Simulation summary

| Compound | Space group | Method | Unit cell volume [Å³] | Number of atoms in the cell |
|---|---|---|---|---|
| NbWNi2Rh2 | Imm2 | HSEsol | 159.1 | 12 |